Computed values

Crystal	Symmetry	System	Functional	Result	experiment
Ga₂TeSe	P3m1	free-standing 2D crystal, 1L	MACE-MPA-0+D3(BJ) (machine-learned potential)	cleavage energy Ecl 0.36 J/m²	-
CsIr₄B₄	P4₂/n	-	r2SCAN meta-GGA	computed energy band gap 0.00 eV	-
IrSbAs	P2₁/c	temperature: 300	Boltzmann equation in PET-MAD, on a structure that the potential relaxed and DFT didn't	average κL at 300 K (MLIP, BTE) 17.90 W m-1 K-1; lattice thermal conductivity (LTC) along the highest-LTC direction, MLFF-based BTE, 300 K 19.29 W m-1 K-1; lattice thermal conductivity along the least conductive direction at 300 K (BTE, machine-learned potential) 16.19 W m-1 K-1; highest-to-lowest directional ratio of lattice thermal conductivity κl at 300 K obtained by solving the BTE with a machine learning potential (MLP) 1.19; directionally averaged lattice thermal conductivity κL of the isotopically pure crystal at 300 K from the phonon BTE with an ML potential 18.03 W m-1 K-1; MLIP-predicted mean relative line width of the phonon modes at 300 K from the Peierls-Boltzmann equation 0.3 %	-
silver	Fm3̄m	-	GGA-PBEsol	compression modulus 120 GPa	bulk modulus = 103.6 GPa (single crystal, from (C11+2C12)/3, ultrasonic)
NiAl₂	Cmcm	-	GGA-PBEsol	crystallographic density Dx 4.752 g/cc; mean distance to the closest neighbouring atom 2.517 Å; lattice parameter a 3.497 Å; b-axis length 11.59 Å; cell length c 3.884 Å; mean Ni-site bond distance (CN = 12) 2.658 Å	-
KCu₂TaS₄	Ama2	-	r2SCAN+rVV10	magnetization M 0.00 Bohr magnetons per atom	-
EuPtSb	F4̄3m	-	r2SCAN meta-GGA	cell volume per atom 25.5 Å³/atom	-
B2NAs	P-4m2	+1% biaxial strain in the (100) plane	GFN1-xTB (tight binding)	cell volume per atom 9.7 Å³/atom	-
Sc₃Ti₂N₅	I4/mmm	-	phonons alone in r2SCAN, at 300 K	electron MFP at 300 K from r²SCAN 9.6 nm	-
CsAu₂P	R3̄m	-	r2SCAN+rVV10	crystallographic density Dx 6.90 g/cc; atomization energy per atom 3.43 eV per atom	-
Gd2MgGe2	P4/mbm	-	GGA-PBE	compression modulus 68 GPa	-
calcium chloride iodide	P3m1	-	HSE06 hybrid DFT	computed minimum direct band gap 5.18 eV	-